Calculated properties

Q: What does DFT (r2SCAN) give for Ga2GeO5 in Imm2?
A: The high-frequency dielectric constant ε<sub>∞</sub> (r2SCAN) is 3.67.

Task: estimate the DFT (r2SCAN) result for stannite ZnAg<sub>2</sub>GeS<sub>4</sub>.
Answer: high-frequency dielectric constant ε<sub>∞</sub> (r2SCAN) 6.57

Task: estimate the DFT (r2SCAN) result for V<sub>2</sub>O<sub>5</sub> in #62.
Answer: high-frequency dielectric constant ε<sub>∞</sub> (r2SCAN) 4.87
In experiments on V2O5 (Pmmn), the electronic permittivity is 4.

Q: What does DFT (r2SCAN) give for Al<sub>2</sub>Mg<sub>2</sub>S<sub>5</sub> in #164?
A: The high-frequency dielectric constant ε<sub>∞</sub> (r2SCAN) is 4.58.